Simulation summary

- Sr2MnSnO6 [Fm-3m]: r2SCAN+U volume 12.1 Å³/atom
- CaIr2Ge2 [I4/mmm]: PBEsol with spin–orbit coupling plasma energy 4.1 eV, root mean square Fermi speed 0.64 ×10⁶ m/s, coupling weighted logarithmic mean phonon energy 15 meV, coupling weighted root mean square phonon energy 18 meV, lambda times mean square phonon energy 82 meV², phonon energy below which half of lambda lies 14 meV
- MgHfN2 [P3m1]: PET-OMAD-S+D3(BJ) (machine-learned potential) shear modulus (Hill average) 49.42 GPa, Young's modulus (Hill average) 136.1 GPa, elastic constant C11 357.1 GPa, elastic constant C12 125.1 GPa, elastic constant C13 79.93 GPa, elastic constant C33 377.5 GPa
- Ca8AgAl2 [Immm]: r²SCAN shear modulus 17.1 GPa, Young's modulus 42.0 GPa, Poisson ratio 0.23, density 2.29 g/cm³, hydrostatic bulk modulus 25.6 GPa, universal anisotropy index 0.42
- TlPbO2Br [P21/m]: r2SCAN+rVV10 electrons per atom (filled shells, Tl 6s) 0.9, band centre from the valence band top (filled shells, Tl 6s) -5.76 eV, electrons per atom (filled shells, Tl 6p) 0.8, band centre from the valence band top (filled shells, Tl 6p) -3.21 eV, electrons per atom (filled shells, Pb 6s) 1.8, band centre from the valence band top (filled shells, Pb 6s) -5.61 eV
- YRh4B4 [P42/n]: r²SCAN formation energy -0.65 eV/atom
- PbTeO3 [P41], Te on Pb's site: r2SCAN with HSE06 band edges transition level above valence band (+2/0) 2.51 eV, transition level below conduction band (+2/0) 1.31 eV, transition level above valence band (0/-2) 2.69 eV, transition level below conduction band (0/-2) 1.13 eV
- In2Al2P3Sb [R3m], ε_biax = -1% in the (11-20) plane: GGA-PBEsol volume 24.6 Å³/atom
- single-layer SnS2 in contact with TiSe2: r2SCAN+rVV10 unrelaxed work of separation 0.245 J/m², spacing 3.31 Å, work function of the contact 5.52 eV, change of vacuum level on adding the sheet -0.0611 eV
- CaNi2RhB [P4/mmm]: r²SCAN elastic constant (C11) 275 GPa, elastic constant (C12) 77.6 GPa, elastic constant (C13) 82.1 GPa, elastic constant (C33) 331 GPa, elastic constant (C44) 53.0 GPa, elastic constant (C66) 48.4 GPa
- Hf3Ni2Si3 [Cmcm]: r²SCAN density 10.16 g/cm³, energy above competing phases -1 meV/atom, cohesive energy 6.20 eV/atom, states at Fermi level 0.40 per eV per atom; vs measured: density 9.97 g/cm³ (orthorhombic, X-ray density, X-ray diffraction)
- amorphous Ge23Sb37Te40 (at.%): r2SCAN+rVV10 (remark: a learned potential made the glass) harmonic heat capacity (100 K) 0.178 J/(g K), harmonic heat capacity (150 K) 0.199 J/(g K), harmonic heat capacity (200 K) 0.208 J/(g K), harmonic heat capacity (250 K) 0.213 J/(g K), harmonic heat capacity (300 K) 0.215 J/(g K), harmonic heat capacity (400 K) 0.218 J/(g K)